tetragonal AsTa in I41md
functional: DFT (PBEsol)
volume of the unit cell: 136.6 Å³
number of atoms in the cell: 8

trigonal ordered MoTe0.5Se1.5 in P3m1
functional: r2SCAN+rVV10
unit cell volume: 130.8 Å³
number of atoms in the cell: 6

spinel N4Zr3
functional: DFT (PBEsol)
volume of the unit cell: 749.4 Å³
number of formula units Z: 8

trigonal HfO6VW in P312
functional: r2SCAN meta-GGA
remark: not the ground state
cell volume V (9 atoms): 99.52 Å³

hexagonal Sb3Ti2V3Zn in P63/mcm
functional: DFT (PBE)
unit cell volume: 302.9 Å³
number of formula units Z: 2

tetragonal GaIn3Sb4 in I-42m
functional: MS-PBEl
cell volume: 542.8 Å³
number of formula units Z: 2

tetragonal CuNi3Pt4 in P4/mmm
functional: GAM
volume of the conventional unit cell: 109.7 Å³
number of formula units Z: 1
volume per atom: 13.71 Å³

orthorhombic Pd5Sc6Sn in Cmmm
functional: r2SCAN meta-GGA
cell volume V: 447.6 Å³
number of atoms in the cell: 24